| formula | space group | functional | result |
|---|---|---|---|
| La4As3Se | Cmmm | r²SCAN | phonon-limited resistivity at 300 K along the best direction 23.92 μΩ cm |
| NdCd6 | P4/mmm | GGA-PBEsol | phonon-limited resistivity at 300 K along the best direction 45.20 μΩ cm; ratio of the highest to the lowest resistivity by direction 1.12; phonon-limited resistivity at 77 K by Ziman's formula 11.47 μΩ cm; rise of the phonon-limited resistivity with temperature at 300 K 0.338 % per K; Drude lifetime of the electrons at 300 K 4.4 fs; plasma energy in PBEsol 4.77 eV |